DFT results

| Formula | Symmetry | Functional | Electron mean free path λ (300 K) [nm] |
|---|---|---|---|
| Ti₄InAlC₂ | P6̄m2, no. 187 | phonons alone in PBEsol, at 300 K | 17.3 |
| PtCuBe₃Zn | R3m, no. 160 | phonons alone in PBEsol, at 300 K | 8.7 |
| inverse perovskite Sc₃AlN | - | phonons alone in PBEsol, at 300 K | 9.9 |
| PdGaO₂ | R3̄m, no. 166 | phonons alone in PBEsol, at 300 K | 50.4 |
| Os₂TiAl | Fm3̄m, no. 225 | phonons alone in PBEsol, at 300 K | 6.2 |
| LiSrAuBiAs | P4/nmm, no. 129 | phonons alone in PBEsol, at 300 K | 10.5 |
| YNiPO | P4/nmm | phonons alone in PBEsol, at 300 K | 5.5 |
| YGaH | Cmcm, no. 63 | phonons alone in PBEsol, at 300 K | 7.0 |
| LaPd5 | P6/mmm | phonons alone in PBEsol, at 300 K | 4.1 |
| Pd₂PtCdTl₂ | Cmmm, no. 65 | phonons alone in PBEsol, at 300 K | 14.2 |
| Li₂MgGa | F4̄3m, no. 216 | phonons alone in PBEsol, at 300 K | 13.4 |
| rock-salt SnSb | Fm-3m | phonons alone in PBEsol, at 300 K | 10.5 |
| Y2ZnSi3 | P-6m2 | phonons alone in PBEsol, at 300 K | 21.8 |
| Zr2GaAl5 | Immm | phonons alone in PBEsol, at 300 K | 18.3 |
| ScWTcOs | F4̄3m, no. 216 | phonons alone in r²SCAN, at 300 K | 44.0 |
| LaPtCd₂ | Cmcm, no. 63 | phonons alone in PBEsol, at 300 K | 8.4 |